First-principles data

When trigonal Cs₃CmSb₂O₆ (No. 164) is calculated with r²SCAN, the electron density of states mass is 3.4 m_e, the effective density of conduction states at 300 K is 1.6e+20 per cm³, the distance to the next conduction band of its spin is 0.00 eV, the hole mass is 1.6 m_e, the hole density of states mass is 1.6 m_e and the effective density of valence states at 300 K is 5.1e+19 per cm³.
We ran HSE12s on NiAs-type aluminum monophosphide (No. 194) (at 8 GPa) and found that its volume is 14.9 Å³/atom.
When monoclinic K₂Mn₃V₂O₈(OH)₂ (No. 12) is calculated with r2SCAN+U, the energy of formation is -2.14 eV/atom.
We ran r2SCAN+rVV10 shifted to the HSE06 gap on triclinic C₁₀H₁₂N₄O₅S (No. 1) and found that its refractive index at long wavelengths is 1.76, its electronic permittivity is 3.10, its refractive index at 589 nm is 1.80, its birefringence at long wavelengths is 0.318, its birefringence at 589 nm is 0.360 and its Abbe number is 23.